{"compound": "tetragonal K2NaPO4", "space_group": "I-4, tetragonal", "method": "DFT (r2SCAN)", "volume of the conventional unit cell (Z = 2) [Å³]": 247.0}
{"compound": "triclinic Ba9Hf7O21(OH)4", "space_group": "P1, triclinic", "method": "hybrid DFT (HSE06)", "volume of the conventional unit cell [Å³]": 634.5, "number of formula units Z": 1}
{"compound": "Ta3Al", "space_group": "Cmcm", "method": "DFT (r2SCAN)", "unit cell volume (Z = 4) [Å³]": 277.4}
{"compound": "monoclinic Ta3WAs4", "space_group": "Cc, monoclinic", "method": "DFT (r2SCAN)", "unit cell volume (Z = 4) [Å³]": 558.9}
{"compound": "rhombohedral Na4HgAs2", "space_group": "R-3m, rhombohedral", "method": "DFT (PBEsol)", "conventional cell volume (hexagonal axes) [Å³]": 586.2, "number of atoms in the cell": 21}
{"compound": "Ba2PtAu2", "space_group": "Amm2", "method": "DFT (r2SCAN)", "unit cell volume [Å³]": 590.4, "number of atoms in the cell": 20, "volume per atom [Å³]": 29.52}
{"compound": "orthorhombic Y3Ir3Sn", "space_group": "Cmcm, orthorhombic", "method": "DFT (r2SCAN)", "unit cell volume [Å³]": 605.5, "number of formula units Z": 4, "volume per atom [Å³]": 21.62}
{"compound": "CrPt4NiP", "space_group": "P4/mmm", "method": "BEEF-vdW", "unit cell volume [Å³]": 104.2, "number of formula units Z": 1, "volume per atom [Å³]": 14.89}